According to r2SCAN+rVV10 with HSE06 band edges, Se on the S site (Se_{S}) in monoclinic NbS₃ (P2₁/c) (at (0.38, 0.16, 0.59), Wyckoff 4e, for the growth condition that minimizes the defect's E_f) has an energy of defect formation with the Fermi level at the gap centre of 0.19 eV.

At the r2SCAN with HSE06 band edges level, Si on Ga's site in InGa7O12 (P-1) (site 2i at 0.42 0.41 0.79, in the growth that favours it most) shows an energy of defect formation with the Fermi level at the gap centre of -1.00 eV.

According to r2SCAN+rVV10 with HSE06 band edges, F on Te's site in Sn2TeS3 (C2/m) (in the growth that favours it most) (remark: further charges may be stable) has an energy of defect formation with the Fermi level at the gap centre of 0.01 eV.

According to r2SCAN+rVV10 with HSE06 band edges, N on the Se site (N_{Se}) in tetragonal AgCu₂TaSe₄ (P4̄2m) (growth conditions giving the lowest defect formation energy) (remark: further charges may be stable) has an energy of defect formation with the Fermi level at the gap centre of 2.32 eV.

At the r2SCAN+rVV10 with HSE06 band edges level, La on the Sr site (La_{Sr}) in monoclinic Sr₂GaSiP (P2₁/m) (at (0.23, 0.25, 0.96), Wyckoff 2e, for the growth condition that minimizes the defect's E_f) (remark: further charges may be stable) shows an energy of defect formation with the Fermi level at the gap centre of 0.50 eV.

At the r2SCAN with HSE06 band edges level, Li on the Zn site (Li_{Zn}) in triclinic Cu₂ZnSnSeS₃ (P1) (growth conditions giving the lowest defect formation energy) shows an energy of defect formation with the Fermi level at the gap centre of 0.20 eV.

According to r2SCAN with HSE06 band edges, Mg on Y's site in Y4GeO8 (Pnma) (site 8d at 0.1 0.01 0.53, in the growth that favours it most) has an energy of defect formation with the Fermi level at the gap centre of 0.56 eV.

According to r2SCAN+rVV10 with HSE06 band edges, Fe on the Be site (Fe_{Be}) in α-BeI₂ (Ibam) (equilibrated with the crystal's decomposition phases) has an energy of defect formation with the Fermi level at the gap centre of 1.92 eV.

According to r2SCAN+rVV10 with HSE06 band edges, Sb on La's site in La3SbS6 (Cmc21) (site 8b at 0.19 0.4 0.08, in the growth that favours it most) (remark: further charges may be stable) has an energy of defect formation with the Fermi level at the gap centre of 0.42 eV.

At the r2SCAN with HSE06 band edges level, Mg on the Ga site (Mg_{Ga}) in tetragonal CuMg₂GaS₄ (I4̄2m) (growth conditions giving the lowest defect formation energy) (remark: further charges may be stable) shows an energy of defect formation with the Fermi level at the gap centre of 0.21 eV.

According to r2SCAN+rVV10 with HSE06 band edges, C on the P site (C_{P}) in orthorhombic MgSnAsP (I2₁2₁2₁) (growth conditions giving the lowest defect formation energy) has an energy of defect formation with the Fermi level at the gap centre of 2.72 eV.

According to r2SCAN with HSE06 band edges, Ga on the Ag site (Ga_{Ag}) in tetragonal AgGaSiS₄ (I4̄) (growth conditions giving the lowest defect formation energy) has an energy of defect formation with the Fermi level at the gap centre of 1.69 eV.